{"compound": "V6Cr2Ga", "space_group": "C2/m", "method": "r2SCAN meta-GGA", "free-carrier plasma frequency [eV]": 1.75, "root-mean-square Fermi velocity [×10⁵ m/s]": 1.31, "product of resistivity and mean free path [×10⁻¹⁶ Ω m²]": 23.6, "plasma frequency along the direction where it is lowest [eV]": 1.67, "largest principal plasma frequency [eV]": 1.80, "resistivity scaling figure of merit ρλ for the best axis [×10⁻¹⁶ Ω m²]": 22.4}
{"compound": "Ir3Dy2Ge5", "space_group": "Ibam, #72", "method": "r2SCAN meta-GGA", "free-carrier plasma frequency [eV]": 2.53, "root-mean-square Fermi velocity [×10⁵ m/s]": 3.58, "product of resistivity and mean free path [×10⁻¹⁶ Ω m²]": 30.7, "plasma frequency along the direction where it is lowest [eV]": 2.47, "largest principal plasma frequency [eV]": 2.61, "resistivity scaling figure of merit ρλ for the best axis [×10⁻¹⁶ Ω m²]": 28.5}
{"compound": "Pd2OF3", "space_group": "Pm", "method": "r2SCAN meta-GGA", "free-carrier plasma frequency [eV]": 1.08, "root-mean-square Fermi velocity [×10⁵ m/s]": 2.38, "product of resistivity and mean free path [×10⁻¹⁶ Ω m²]": 113, "plasma frequency along the direction where it is lowest [eV]": 0.64, "largest principal plasma frequency [eV]": 1.60, "resistivity scaling figure of merit ρλ for the best axis [×10⁻¹⁶ Ω m²]": 65.0}
{"compound": "In4CuCa", "space_group": "Cmcm, #63", "method": "r2SCAN meta-GGA", "free-carrier plasma frequency [eV]": 4.97, "root-mean-square Fermi velocity [×10⁵ m/s]": 8.56, "product of resistivity and mean free path [×10⁻¹⁶ Ω m²]": 18.5, "plasma frequency along the direction where it is lowest [eV]": 4.54, "largest principal plasma frequency [eV]": 5.53, "resistivity scaling figure of merit ρλ for the best axis [×10⁻¹⁶ Ω m²]": 16.2}
{"compound": "Pb3Rb5Br12", "space_group": "P-62m, #189", "method": "r²SCAN+rVV10", "free-carrier plasma frequency [eV]": 0.59, "root-mean-square Fermi velocity [×10⁵ m/s]": 1.16, "product of resistivity and mean free path [×10⁻¹⁶ Ω m²]": 176, "plasma frequency along the direction where it is lowest [eV]": 0.43, "largest principal plasma frequency [eV]": 0.82, "resistivity scaling figure of merit ρλ for the best axis [×10⁻¹⁶ Ω m²]": 99.0}
{"compound": "CuZn5Ga", "space_group": "C2/c", "method": "r2SCAN meta-GGA", "free-carrier plasma frequency [eV]": 6.29, "root-mean-square Fermi velocity [×10⁵ m/s]": 10.4, "product of resistivity and mean free path [×10⁻¹⁶ Ω m²]": 13.7, "plasma frequency along the direction where it is lowest [eV]": 5.21, "largest principal plasma frequency [eV]": 7.16, "resistivity scaling figure of merit ρλ for the best axis [×10⁻¹⁶ Ω m²]": 11.0}
{"compound": "ordered Hf0.5Ti0.5Au3", "space_group": "Pmm2, #25", "method": "r2SCAN meta-GGA", "free-carrier plasma frequency [eV]": 3.87, "root-mean-square Fermi velocity [×10⁵ m/s]": 5.01, "product of resistivity and mean free path [×10⁻¹⁶ Ω m²]": 17.3, "plasma frequency along the direction where it is lowest [eV]": 3.21, "largest principal plasma frequency [eV]": 4.58, "resistivity scaling figure of merit ρλ for the best axis [×10⁻¹⁶ Ω m²]": 12.2}
{"compound": "In2Au2Ac", "space_group": "I4/mmm, #139", "method": "r2SCAN meta-GGA", "free-carrier plasma frequency [eV]": 5.29, "root-mean-square Fermi velocity [×10⁵ m/s]": 7.71, "product of resistivity and mean free path [×10⁻¹⁶ Ω m²]": 14.2, "plasma frequency along the direction where it is lowest [eV]": 4.37, "largest principal plasma frequency [eV]": 5.70, "resistivity scaling figure of merit ρλ for the best axis [×10⁻¹⁶ Ω m²]": 12.2}
{"compound": "Sn3PdSc3", "space_group": "C2/m, #12", "method": "r2SCAN meta-GGA", "free-carrier plasma frequency [eV]": 2.43, "root-mean-square Fermi velocity [×10⁵ m/s]": 3.32, "product of resistivity and mean free path [×10⁻¹⁶ Ω m²]": 29.0, "plasma frequency along the direction where it is lowest [eV]": 2.13, "largest principal plasma frequency [eV]": 2.81, "resistivity scaling figure of merit ρλ for the best axis [×10⁻¹⁶ Ω m²]": 22.5}
{"compound": "ZnZrMgSc", "space_group": "F-43m, #216", "method": "r2SCAN meta-GGA", "free-carrier plasma frequency [eV]": 2.47, "root-mean-square Fermi velocity [×10⁵ m/s]": 2.89, "product of resistivity and mean free path [×10⁻¹⁶ Ω m²]": 25.1}
{"compound": "Ir7Rh5", "space_group": "C2/m, #12", "method": "r2SCAN meta-GGA", "free-carrier plasma frequency [eV]": 6.64, "root-mean-square Fermi velocity [×10⁵ m/s]": 4.79, "product of resistivity and mean free path [×10⁻¹⁶ Ω m²]": 5.74, "plasma frequency along the direction where it is lowest [eV]": 5.86, "largest principal plasma frequency [eV]": 7.56, "resistivity scaling figure of merit ρλ for the best axis [×10⁻¹⁶ Ω m²]": 4.57}
{"compound": "Zn3Pt2Ca", "space_group": "P6/mmm, #191", "method": "r2SCAN meta-GGA", "free-carrier plasma frequency [eV]": 4.63, "root-mean-square Fermi velocity [×10⁵ m/s]": 6.38, "product of resistivity and mean free path [×10⁻¹⁶ Ω m²]": 16.3, "plasma frequency along the direction where it is lowest [eV]": 3.52, "largest principal plasma frequency [eV]": 6.30, "resistivity scaling figure of merit ρλ for the best axis [×10⁻¹⁶ Ω m²]": 10.5}
{"compound": "GaZn3Ag2", "space_group": "P-1, #2", "method": "r2SCAN meta-GGA", "free-carrier plasma frequency [eV]": 6.97, "root-mean-square Fermi velocity [×10⁵ m/s]": 11.8, "product of resistivity and mean free path [×10⁻¹⁶ Ω m²]": 12.5, "plasma frequency along the direction where it is lowest [eV]": 6.63, "largest principal plasma frequency [eV]": 7.19, "resistivity scaling figure of merit ρλ for the best axis [×10⁻¹⁶ Ω m²]": 12.1}
{"compound": "Y6SbP3S2", "space_group": "C2/m, #12", "method": "r2SCAN meta-GGA", "free-carrier plasma frequency [eV]": 4.02, "root-mean-square Fermi velocity [×10⁵ m/s]": 7.41, "product of resistivity and mean free path [×10⁻¹⁶ Ω m²]": 23.1, "plasma frequency along the direction where it is lowest [eV]": 3.79, "largest principal plasma frequency [eV]": 4.16, "resistivity scaling figure of merit ρλ for the best axis [×10⁻¹⁶ Ω m²]": 21.4}
{"compound": "CaLa2Ga", "space_group": "Cmcm", "method": "r2SCAN meta-GGA", "free-carrier plasma frequency [eV]": 2.19, "root-mean-square Fermi velocity [×10⁵ m/s]": 2.70, "product of resistivity and mean free path [×10⁻¹⁶ Ω m²]": 29.8, "plasma frequency along the direction where it is lowest [eV]": 1.22, "largest principal plasma frequency [eV]": 2.87, "resistivity scaling figure of merit ρλ for the best axis [×10⁻¹⁶ Ω m²]": 18.2}
{"compound": "Ga7PdLa2", "space_group": "P4mm, #99", "method": "r2SCAN meta-GGA", "free-carrier plasma frequency [eV]": 3.17, "root-mean-square Fermi velocity [×10⁵ m/s]": 5.61, "product of resistivity and mean free path [×10⁻¹⁶ Ω m²]": 30.5, "plasma frequency along the direction where it is lowest [eV]": 2.14, "largest principal plasma frequency [eV]": 3.58, "resistivity scaling figure of merit ρλ for the best axis [×10⁻¹⁶ Ω m²]": 24.7}
{"compound": "AgPdLa", "space_group": "Pnma, #62", "method": "r2SCAN meta-GGA", "free-carrier plasma frequency [eV]": 3.32, "root-mean-square Fermi velocity [×10⁵ m/s]": 4.53, "product of resistivity and mean free path [×10⁻¹⁶ Ω m²]": 21.7, "plasma frequency along the direction where it is lowest [eV]": 2.90, "largest principal plasma frequency [eV]": 3.65, "resistivity scaling figure of merit ρλ for the best axis [×10⁻¹⁶ Ω m²]": 17.8}
{"compound": "Sr2Al2Si", "space_group": "C2/m", "method": "r2SCAN meta-GGA", "free-carrier plasma frequency [eV]": 2.56, "root-mean-square Fermi velocity [×10⁵ m/s]": 5.15, "product of resistivity and mean free path [×10⁻¹⁶ Ω m²]": 39.9, "plasma frequency along the direction where it is lowest [eV]": 1.04, "largest principal plasma frequency [eV]": 3.79, "resistivity scaling figure of merit ρλ for the best axis [×10⁻¹⁶ Ω m²]": 19.0}
{"compound": "BaPt4Zn6", "space_group": "P-6m2", "method": "r2SCAN meta-GGA", "free-carrier plasma frequency [eV]": 3.94, "root-mean-square Fermi velocity [×10⁵ m/s]": 5.36, "product of resistivity and mean free path [×10⁻¹⁶ Ω m²]": 18.9, "plasma frequency along the direction where it is lowest [eV]": 3.22, "largest principal plasma frequency [eV]": 5.07, "resistivity scaling figure of merit ρλ for the best axis [×10⁻¹⁶ Ω m²]": 12.4}
{"compound": "InSr2Ba", "space_group": "Immm, #71", "method": "r2SCAN meta-GGA", "free-carrier plasma frequency [eV]": 2.80, "root-mean-square Fermi velocity [×10⁵ m/s]": 3.73, "product of resistivity and mean free path [×10⁻¹⁶ Ω m²]": 26.5, "plasma frequency along the direction where it is lowest [eV]": 2.61, "largest principal plasma frequency [eV]": 3.11, "resistivity scaling figure of merit ρλ for the best axis [×10⁻¹⁶ Ω m²]": 22.6}
{"compound": "ordered MnCoGe0.5Si0.5", "space_group": "Pmc21, #26", "method": "r2SCAN meta-GGA", "free-carrier plasma frequency [eV]": 2.82, "root-mean-square Fermi velocity [×10⁵ m/s]": 5.08, "product of resistivity and mean free path [×10⁻¹⁶ Ω m²]": 35.4, "plasma frequency along the direction where it is lowest [eV]": 2.62, "largest principal plasma frequency [eV]": 3.00, "resistivity scaling figure of merit ρλ for the best axis [×10⁻¹⁶ Ω m²]": 30.0}
{"compound": "RhSrGe", "space_group": "P213, #198", "method": "r2SCAN meta-GGA", "free-carrier plasma frequency [eV]": 3.54, "root-mean-square Fermi velocity [×10⁵ m/s]": 3.77, "product of resistivity and mean free path [×10⁻¹⁶ Ω m²]": 16.1}
{"compound": "ordered CaGa0.5Al3.5", "space_group": "P4mm, #99", "method": "r2SCAN meta-GGA", "free-carrier plasma frequency [eV]": 4.31, "root-mean-square Fermi velocity [×10⁵ m/s]": 7.26, "product of resistivity and mean free path [×10⁻¹⁶ Ω m²]": 21.0, "plasma frequency along the direction where it is lowest [eV]": 2.72, "largest principal plasma frequency [eV]": 4.91, "resistivity scaling figure of merit ρλ for the best axis [×10⁻¹⁶ Ω m²]": 16.8}
{"compound": "In15Mg4Sr", "space_group": "P4/mmm, #123", "method": "r2SCAN meta-GGA", "free-carrier plasma frequency [eV]": 6.51, "root-mean-square Fermi velocity [×10⁵ m/s]": 9.99, "product of resistivity and mean free path [×10⁻¹⁶ Ω m²]": 12.4, "plasma frequency along the direction where it is lowest [eV]": 5.58, "largest principal plasma frequency [eV]": 6.93, "resistivity scaling figure of merit ρλ for the best axis [×10⁻¹⁶ Ω m²]": 11.1}